GeSi2Sn (space group #122) by r2SCAN meta-GGA (remark: signs depend on the cell's orientation) -> r63 Pockels coefficient -0.23 pm/V, r41 Pockels coefficient -0.17 pm/V
Ag4CdS7Si2 (space group #9) by r2SCAN meta-GGA (remark: signs depend on the cell's orientation) -> r33 Pockels coefficient 2.49 pm/V, r13 Pockels coefficient -2.48 pm/V, r51 Pockels coefficient -1.84 pm/V, r21 Pockels coefficient 1.81 pm/V, r62 Pockels coefficient 1.77 pm/V, r42 Pockels coefficient 1.03 pm/V
Mg3SeTe2 (space group #9) by r2SCAN and r2SCAN+rVV10 (remark: signs depend on the cell's orientation) -> r23 Pockels coefficient -0.45 pm/V, r13 Pockels coefficient -0.43 pm/V, r31 Pockels coefficient 0.01 pm/V, r53 Pockels coefficient 0.01 pm/V